DFT results

Formula; Symmetry; Theory; Remark; Result
LaMnCuSi2; I-4m2; DFT-r2SCAN; -; "unit cell volume 178.6 Å³; number of atoms in the cell 10"
Mg2Ag; P-62m, #189; DFT-PBE; -; unit cell volume (9 atoms) 180.2 Å³
1T-MoTe2; P-3m1, #164; r²SCAN+rVV10; -; "cell volume 77.91 Å³; number of atoms in the cell 3; volume per atom 25.97 Å³"
V5Pd7; C2/m; MEAM (force field); -; "unit cell volume 345.4 Å³; number of atoms in the cell 24; volume per atom 14.39 Å³"
Sc6PtCu26Al3; P-4m2, #115; DFT-r2SCAN; -; "volume of the unit cell 484.2 Å³; number of atoms in the cell 36"
RuPdGa2; Fm-3m, #225; DFT-r2SCAN; -; "unit cell volume (Z = 4) 222.0 Å³; volume per atom 13.87 Å³"
Ca2AlTaO6; P4/mmm; DFT-r2SCAN; -; unit-cell volume (10 atoms) 115.7 Å³
β-quartz GeO2; P6_222, #180; DFT-PBEsol; -; "unit cell volume 150.5 Å³; number of formula units Z 3; volume per atom 16.72 Å³"
Ga4S4TeSe; Imm2, #44; PET-OMAD-S+D3(BJ) (machine-learned potential); -; "unit cell volume 466.3 Å³; number of atoms in the cell 20; volume per atom 23.31 Å³"
hexagonal Ag2O; -; DFT (LDA); -; "unit cell volume 40.19 Å³; number of atoms in the cell 3; volume per atom 13.40 Å³"
Li2B4O7; I4_1cd, #110; DFT-r2SCAN; -; "cell volume V 933.9 Å³; number of formula units Z 8"
rock-salt TlI; -; rev-vdW-DF2; -; "cell volume V 340.7 Å³; number of atoms in the cell 8"
TbNi2CuSi6; P4/nmm; DFT-r2SCAN; -; cell volume V (20 atoms) 295.4 Å³
ScGa2Ge; P4/mmm, #123; DFT-r2SCAN; -; conventional cell volume (4 atoms) 69.40 Å³
CuGeNO; Pmc2_1, #26; MACE-MPA-0 (machine-learned potential); -; "unit cell volume 111.0 Å³; number of atoms in the cell 8"
Na2InNpCl6; R3, #146; r²SCAN+rVV10; -; volume of the unit cell (hexagonal axes, 30 atoms) 846.3 Å³
ZrTaNbN3; C2/m, #12; DFT-PBE; -; "unit cell volume 269.2 Å³; number of atoms in the cell 24"
V2WCr2; R-3m, #166; DFT-r2SCAN; -; "unit cell volume (hexagonal axes, Z = 3) 194.5 Å³; volume per atom 12.97 Å³"
TaN; I4_1md, #109; DFT-PBE; -; "unit cell volume 87.58 Å³; number of formula units Z 4"
Mg6GeO8; Fm-3m; MACE-MPA-0 (machine-learned potential); -; cell volume V (Z = 4) 611.9 Å³
PtNiCoAl3; P4mm, #99; DFT-PBEsol; -; "cell volume V 74.55 Å³; number of atoms in the cell 6; volume per atom 12.43 Å³"
HfMnFe6Al4; C2/m, #12; DFT-r2SCAN; doubtful: it relaxed to a cell whose proportions differ from the given one's by over 8%; "cell volume V 317.8 Å³; number of formula units Z 2"
TlBa2PbO6; R-3, #148; DFT-PBEsol; -; cell volume V (hexagonal axes, 30 atoms) 470.7 Å³
In7P2As2Sb3; R3m, #160; DFT-r2SCAN; -; "unit cell volume (hexagonal axes) 1281 Å³; number of atoms in the cell 42"
HfV2GeO8; P-4m2, #115; DFT-PBEsol; -; "cell volume 116.8 Å³; number of atoms in the cell 12"
CsGaH4; Pnma, #62; DFT-r2SCAN; -; "cell volume 464.2 Å³; number of formula units Z 4"
Pt4NiAl5; P3m1, #156; SevenNet-l3i5 (machine-learned potential); -; "cell volume V 168.9 Å³; number of formula units Z 1; volume per atom 16.89 Å³"
SrLuCuS3; Cmcm, #63; HSE03; -; "conventional cell volume 510.8 Å³; number of formula units Z 4"
MgSc2Sn2; P4/mbm; DFT-PBEsol; -; "unit cell volume (10 atoms) 226.2 Å³; volume per atom 22.62 Å³"
RuCoAl2; P4/mmm, #123; MACE-MPA-0 (machine-learned potential); -; "cell volume 50.65 Å³; number of atoms in the cell 4"
Li2BaGeO4; I-42m, #121; DFT-HSE06; -; unit cell volume (16 atoms) 207.5 Å³
NdMgRh4; F-43m, #216; DFT-r2SCAN; -; unit-cell volume (24 atoms) 413.8 Å³